DFT results

scacchite (MnCl2) (space group R-3m) by r2SCAN+rVV10 => enthalpy of formation -1.67 eV/atom; vs observed: formation enthalpy -466.9 kJ/mol (298 K)
Cu3NbSe3Te (space group #160) by DFT (r2SCAN) => enthalpy of formation -0.55 eV/atom
W2MoS5Se (space group Cm) by PET-OMAD-S+D3(BJ) (machine-learned potential) => enthalpy of formation -0.98 eV/atom
AlF6Rb3 (space group #139) by DFT (PBEsol) => enthalpy of formation -3.11 eV/atom
FeRhIrPd (space group P4mm) by DFT (r2SCAN) => enthalpy of formation -0.05 eV/atom
BePdSe2 (space group #115) by DFT (r2SCAN) => enthalpy of formation -0.64 eV/atom
SSeSn (space group #15) by mBEEF (remark: doubtful: it includes the strain energy of another functional's geometry) => enthalpy of formation -0.37 eV/atom
AgCa3Ga2 (space group #123) by DFT (r2SCAN) => enthalpy of formation -0.41 eV/atom
CuRhSi2Ti (space group #119) by revTPSS => enthalpy of formation -0.61 eV/atom
AuPt3Sn4Sr2 (space group #115) by SOGGA => enthalpy of formation -0.75 eV/atom
Mo2RuTe4 (space group #2) by BEEF-vdW (remark: doubtful: it includes the strain energy of another functional's geometry) => enthalpy of formation -0.27 eV/atom
Ag2BeO4Si (space group #82) by DFT (r2SCAN) => enthalpy of formation -1.94 eV/atom